compound & space group & system & method & remark & magnetization M [Bohr magnetons per atom] \\
\hline
YSc2Ga & P4/mmm & - & DFT (r2SCAN) & - & 0.11 \\
YCoZn$_2$ & Cmcm & - & DFT (r2SCAN) & - & 0.00 \\
ThCr2Si2-type Co2NdP2 & - & (100) surface plane, 7.6 Å thick & DFT (PBEsol) & - & 0.64 \\
MgInUCl$_6$ & P$\bar{3}$1c & - & r2SCAN+U & - & 0.33 \\
HfMn$_2$Zn$_3$ & P4/mmm & - & r2SCAN+SOC & not the ground state & 1.23 \\
SrCr(PO$_4$)$_2$ & C2/m & - & r2SCAN+U & - & 0.17 \\
Ti$_3$Co$_2$Cu & P4/mmm & +3% (001) biaxial strain, out-of-plane dimension fixed & DFT (PBEsol) & - & 0.11 \\
La$_4$Ni$_3$Sn$_4$ & R3 & - & DFT (r2SCAN) & - & 0.00 \\
Ca$_2$Fe$_2$Ni$_{15}$ & R$\bar{3}$m & - & DFT (r2SCAN) & - & 0.78 \\
SrAg$_9$Zn$_2$ & I4$_1$/amd & - & DFT (r2SCAN) & - & 0.00 \\
cubic double perovskite Ba$_2$GdNbO$_6$ & - & - & DFT (PBEsol) & - & 0.70 \\
BeIn6F8 & F-43m & - & r2SCAN+rVV10 & - & 0.00 \\
ScZr$_2$Mn$_9$ & C2 & - & DFT (r2SCAN) & - & 0.00 \\
Co$_2$RuGaC & P4/mmm & - & DFT (r2SCAN) & - & 0.00 \\
MgTeO3 & R-3 & - & r2SCAN+rVV10 & - & 0.00 \\
SrZnSbF & P4/nmm & - & r2SCAN+rVV10 & - & 0.00 \\
CoCu3 & Pm-3m & spins tetrahedral & AM05 & - & 0.00 \\
SrZr2O5 & P63 & - & DFT (r2SCAN) & - & 0.00 \\
Ni4Ir3Zn & C2/m & - & DFT (r2SCAN) & - & 0.42 \\
YZr$_4$N$_4$ & C2/m & - & DFT (r2SCAN) & - & 0.00 \\
Ag3YOIBr3 & P4/nmm & - & DFT (r2SCAN) & - & 0.00 \\
Sc$_4$Rh$_3$Sn & P4/mmm & - & DFT (r2SCAN) & - & 0.00 \\
K$_4$W$_2$OCl$_{10}$ & I4/mmm & - & r2SCAN+U+rVV10 & - & 0.00 \\
In3CrCl6 & R-3c & - & r2SCAN+U+rVV10 & - & 0.30 \\